Calculated properties

Q: What does optB88-vdW give for Nb5Ga (space group P2/m)?
A: The cell volume V is 105.6 Å³, the number of atoms in the cell is 6 and the volume per atom is 17.59 Å³.

Q: What does DFT-HSE06 give for Bi2Sn2Te5 (space group P-3m1)?
A: The cell volume V (Z = 1) is 314.5 Å³.